First-principles data

Formula & Space group & System & Theory & Sommerfeld parameter γ [mJ/(mol K²)] \\
\hline
orthorhombic intermetallic Ti5NbZn6 (001) surface & Immm, orthorhombic & 5.9 Å film & PBEsol+DMFT & 48.61 \\